formula, symmetry, theory, result
cochromite (CoCr2O4), -, r²SCAN, spin magnetic moment μS on the cobalt atom 2.39 μ_B; spin magnetic moment μS on the chromium atom 2.42 μ_B
Ag2TeSe4, Pbam, r2SCAN+rVV10, resistivity–mean free path product along the worst axis 81.8 ×10⁻¹⁶ Ω m²